Be6B2S (space group Immm), temperature: 300, grain: 20 by Boltzmann equation in PET-MAD, on a structure that the potential relaxed and DFT didn't (remark: without scattering by electrons; metallic, and in good metals electrons carry most of the heat; the lattice part leaves out scattering by electrons, so may be too high) -> average lattice thermal conductivity at 300 K from the Boltzmann transport equation with a machine-learned potential 10.11 W/(m·K), κ<sub>L</sub> along the highest-κ<sub>L</sub> direction (BTE, MLIP, 300 K) 12.75 W/(m·K), smallest principal value of the MLIP-based BTE lattice thermal conductivity tensor at 300 K 8.02 W/(m·K), ratio of κ<sub>L</sub> along the most conductive direction to that along the least conductive at 300 K (Boltzmann transport, ML interatomic potential) 1.59, κ<sub>L</sub>,avg (300 K, isotopically pure, BTE, MLIP) 10.18 W/(m·K), lattice contribution to the a-axis thermal conductivity at 300 K (MLFF + BTE) 12.75 W/(m·K)
NiB<sub>4</sub>O<sub>7</sub> (space group Cmcm, No. 63), temperature: 300 by Boltzmann equation in PET-OMat, on a structure that the potential relaxed and DFT didn't -> average lattice thermal conductivity at 300 K from the Boltzmann transport equation with a machine-learned potential 26.35 W/(m·K), κ<sub>L</sub> along the highest-κ<sub>L</sub> direction (BTE, MLIP, 300 K) 27.34 W/(m·K), smallest principal value of the MLIP-based BTE lattice thermal conductivity tensor at 300 K 25.59 W/(m·K), ratio of κ<sub>L</sub> along the most conductive direction to that along the least conductive at 300 K (Boltzmann transport, ML interatomic potential) 1.07, κ<sub>L</sub>,avg (300 K, isotopically pure, BTE, MLIP) 27.17 W/(m·K), mean relative phonon linewidth at 300 K (BTE, machine-learning potential) 0.73 %
MgHfO<sub>2</sub>F<sub>2</sub> (space group Cmmm, No. 65), temperature: 300, grain: 20 by Boltzmann equation in PET-MAD, on a structure that the potential relaxed and DFT didn't -> average lattice thermal conductivity at 300 K from the Boltzmann transport equation with a machine-learned potential 17.12 W/(m·K), κ<sub>L</sub> along the highest-κ<sub>L</sub> direction (BTE, MLIP, 300 K) 24.52 W/(m·K), smallest principal value of the MLIP-based BTE lattice thermal conductivity tensor at 300 K 11.06 W/(m·K), ratio of κ<sub>L</sub> along the most conductive direction to that along the least conductive at 300 K (Boltzmann transport, ML interatomic potential) 2.22, κ<sub>L</sub>,avg (300 K, isotopically pure, BTE, MLIP) 17.29 W/(m·K), mean relative phonon linewidth at 300 K (BTE, machine-learning potential) 1.50 %
MgTiTeO<sub>6</sub> (space group P312, No. 149), temperature: 300 by Boltzmann equation in PET-MAD, on a structure that the potential relaxed and DFT didn't -> average lattice thermal conductivity at 300 K from the Boltzmann transport equation with a machine-learned potential 6.98 W/(m·K), κ<sub>L</sub> along the highest-κ<sub>L</sub> direction (BTE, MLIP, 300 K) 8.07 W/(m·K), smallest principal value of the MLIP-based BTE lattice thermal conductivity tensor at 300 K 4.80 W/(m·K), ratio of κ<sub>L</sub> along the most conductive direction to that along the least conductive at 300 K (Boltzmann transport, ML interatomic potential) 1.68, κ<sub>L</sub>,avg (300 K, isotopically pure, BTE, MLIP) 7.10 W/(m·K), mean relative phonon linewidth at 300 K (BTE, machine-learning potential) 2.08 %